compound & space group & system & theory & remark & result \\
\hline
orthorhombic NbZrSiGe & Pmmm & - & r2SCAN & - & DOS within ~0.2 eV of EF 0.536 states/eV per atom; mean Fermi velocity ⟨vF⟩ 5.590 10⁵ m/s \\
cubic AuSr₂ & Fm-3m & using the Ba₂Au cell parameters & HSE06 & - & DOS within ~0.2 eV of EF 0.691 states/eV per atom; mean Fermi velocity ⟨vF⟩ 5.205 10⁵ m/s \\
Ti2Si & P4/nmm & - & BEEF-vdW & - & DOS within ~0.2 eV of EF 0.936 states/eV per atom \\
gamma-MoC & - & +2% [1-100] uniaxial strain & r2SCAN & - & DOS within ~0.2 eV of EF 0.201 states/eV per atom; mean Fermi velocity ⟨vF⟩ 5.750 10⁵ m/s; total energy per atom referenced to zero strain 7.273 meV/atom; uniaxial tensile stress (negative in compression) 11.06 GPa \\
rutile TaO₂ & - & - & HSE06 & - & DOS within ~0.2 eV of EF 0.249 states/eV per atom \\
Ru & - & - & LDA & - & DOS within ~0.2 eV of EF 0.761 states/eV per atom; mean Fermi velocity ⟨vF⟩ 6.815 10⁵ m/s \\
tetragonal MnPdLaGe₂ & I-4m2 & - & BEEF-vdW & - & DOS within ~0.2 eV of EF 0.448 states/eV per atom; spin polarization near EF -0.63 %; maximum site-projected spin moment 3.585 μ_B \\
hexagonal GaMnVC & P-6m2 & - & TASK & - & DOS within ~0.2 eV of EF 0.294 states/eV per atom; spin polarization near EF -44.94 %; maximum site-projected spin moment 2.861 μ_B \\
orthorhombic PdTa₄ & Fmmm & - & HISS & - & DOS within ~0.2 eV of EF 0.727 states/eV per atom \\
Sr4Al2Ge2BiAs & Pm & - & PBEsol & - & DOS within ~0.2 eV of EF 0.255 states/eV per atom \\
ZrSnS2Te2 & P3m1 & +1.5% uniaxial strain along [11-20] & SCAN+rVV10 & - & DOS within ~0.2 eV of EF 0.190 states/eV per atom; total energy per atom referenced to zero strain 0.399 meV/atom; uniaxial tensile stress (negative in compression) 0.809 GPa \\
Nb4Pt & Fmmm & - & MS-PBEl & - & DOS within ~0.2 eV of EF 1.024 states/eV per atom \\
hexagonal PdHfSb & P-62m & under biaxial strain of +1% in the (0001) plane, other dimensions fixed & PBEsol & - & DOS within ~0.2 eV of EF 0.751 states/eV per atom; total energy per atom referenced to zero strain 3.215 meV/atom; average in-plane stress (tensile positive) 2.915 GPa \\
SrNiPb2 & Cmcm & - & vdW-DF-cx & - & DOS within ~0.2 eV of EF 0.612 states/eV per atom \\
rhombohedral WTa₂ZrC₄(11-20) slab & R3m & t_film = 4.7 Å & r2SCAN & - & DOS within ~0.2 eV of EF 0.463 states/eV per atom \\
HfIr3 & Pm-3m & at 2 GPa & HISS+SOC & - & DOS within ~0.2 eV of EF 0.429 states/eV per atom; mean Fermi velocity ⟨vF⟩ 5.907 10⁵ m/s; G_VRH 201.7 GPa; VRH-averaged elastic modulus E 502.7 GPa; c11 516.4 GPa; c12 237.4 GPa \\
tetragonal CuMo₄ & I4/m & using the Mo₄Ag cell parameters & r2SCAN+SOC & - & DOS within ~0.2 eV of EF 0.855 states/eV per atom \\
hexagonal Ga₂Ti₃Zr₃ & P-6m2 & - & r2SCAN & doubtful: the average over energy may be far from the value at the Fermi level itself, and can even change the other way & DOS within ~0.2 eV of EF 0.776 states/eV per atom \\
hexagonal TaGe & P-6m2 & - & PBEsol & - & DOS within ~0.2 eV of EF 0.421 states/eV per atom; mean Fermi velocity ⟨vF⟩ 6.478 10⁵ m/s \\
hexagonal Rh & P6₃/mmc & (0001) biaxial strain, ε = -2% & vdW-DF2 & - & DOS within ~0.2 eV of EF 1.772 states/eV per atom; total energy per atom referenced to zero strain 16.71 meV/atom; average in-plane stress (tensile positive) -9.008 GPa \\
tetragonal SnNi₃Y₂Ge₄ & P-4m2 & - & r2SCAN+rVV10 & - & DOS within ~0.2 eV of EF 0.297 states/eV per atom \\
tetragonal TaMgN₂ & I4₁/amd & - & HSEsol+SOC & - & DOS within ~0.2 eV of EF 0.166 states/eV per atom \\
Ti5Cr & Cmmm & - & EV93 & - & DOS within ~0.2 eV of EF 1.227 states/eV per atom \\
tetragonal W₅V₄Nb(110) slab & P4/mmm & t_film = 4.4 Å & r2SCAN & - & DOS within ~0.2 eV of EF 1.322 states/eV per atom \\